1. BiNdO₂Cl₂ [P4/nmm]: r²SCAN unit cell volume 225.4 Å³, number of atoms in the cell 12
2. Au₄K₆BrCl [I4/mmm]: r2SCAN+SOC unit cell volume 717.7 Å³, number of atoms in the cell 24, volume per atom 29.91 Å³
3. pyrite-type SnN₂: PBEsol unit cell volume (12 atoms) 131.9 Å³, volume per atom 10.99 Å³
4. LaBi (lanthanum monobismuthide) [Fm-3m]: PBEsol unit cell volume (8 atoms) 281.6 Å³
5. In₂B₃P₂Sb₃ [R3m]: PET-MAD-S 1.6 (machine-learned potential) unit cell volume (hexagonal axes) 636.4 Å³, number of atoms in the cell 30
6. Ni2PdSn4 [R-3m]: r²SCAN unit cell volume (hexagonal axes, Z = 3) 400.5 Å³
7. Ag₇Cu₅Ti₄ [P-43m]: EAM (force field) unit cell volume 259.4 Å³, number of atoms in the cell 16, volume per atom 16.21 Å³
8. GeO₂ (germanium(IV) oxide) [C2/c]: rigid-ion Morse (force field) unit cell volume (Z = 16) 681.7 Å³
9. AlSc₄N₅ [I4/mmm]: PBE unit cell volume (20 atoms) 220.6 Å³, volume per atom 11.03 Å³
10. Al₃In₂NSb₄ [R3m]: MACE-MPA-0 (machine-learned potential) unit cell volume (hexagonal axes) 843.6 Å³, number of formula units Z 3, volume per atom 28.12 Å³
11. HfSiO4 [P321]: MACE-MPA-0 (machine-learned potential) unit cell volume (Z = 2) 246.9 Å³
12. CsCuBr₃ (cesium tribromocuprate(II)) [C222₁]: MACE-MPA-0 (machine-learned potential) unit cell volume (Z = 8) 1379 Å³
13. Ti₅Rh₄Ru [P4/mmm]: HSEsol unit cell volume 142.0 Å³, number of atoms in the cell 10
14. ZnMgO₂ [P3m1]: PBEsol+D3 unit cell volume 47.13 Å³, number of formula units Z 1, volume per atom 11.78 Å³
15. GaCaN [P4/nmm]: PBE unit cell volume (6 atoms) 97.50 Å³
16. Cu2In3 [P-3m1]: HSE06 unit cell volume (5 atoms) 98.43 Å³
17. NbIrTiAl [F-43m]: optB88-vdW (remark: not the ground state) unit cell volume (16 atoms) 253.2 Å³
18. Mn₅Rb₂S₆ [F222]: PBE unit cell volume (52 atoms) 1312 Å³
19. Ba2BiTaO6 [Pmm2]: PBEsol unit cell volume 173.6 Å³, number of formula units Z 1
20. YLa₃O [Pm-3m]: BEEF-vdW unit cell volume (Z = 1) 141.6 Å³, volume per atom 28.33 Å³
21. OsZr₂Si₂ [C2/m]: HSE03 unit cell volume (20 atoms) 338.4 Å³, volume per atom 16.92 Å³
22. Zn₂HfO₉P₂ [I4cm]: r²SCAN unit cell volume 733.0 Å³, number of atoms in the cell 56
23. CoW₇ [C2/m]: SevenNet-0 (machine-learned potential) (remark: not the ground state) unit cell volume (Z = 2) 250.3 Å³
24. Cu₅In₂Gd₃Se₈ [Cm]: PBE+U unit cell volume (Z = 2) 835.2 Å³
25. In₂BP₃ [I-4m2]: r²SCAN unit cell volume (Z = 2) 244.8 Å³
26. Zr₃Hf₂SiCN₃ [Imm2]: PET-MAD-S 1.6 (machine-learned potential) unit cell volume 271.8 Å³, number of formula units Z 2
27. InHg₇S₆Cl₅ [P-1]: BLYP (remark: it relaxed far from the starting structure) unit cell volume 1209 Å³, number of atoms in the cell 38
28. WS₂ (tungsten(IV) sulfide) [P-6m2]: rVV10 unit cell volume 60.25 Å³, number of atoms in the cell 3
29. Hg₂Ge₂PAs₃ [C2]: r²SCAN unit cell volume 789.0 Å³, number of formula units Z 4
30. pyrite-type PtBi2 [Pa-3]: r²SCAN unit cell volume 310.2 Å³, number of atoms in the cell 12
31. Al₃GaAs₄ [Amm2]: PBEsol+D3(BJ) unit cell volume (16 atoms) 356.2 Å³, volume per atom 22.26 Å³
32. Ni₂CaSi₂ [I4/mmm]: LDA unit cell volume (Z = 2) 145.1 Å³, volume per atom 14.51 Å³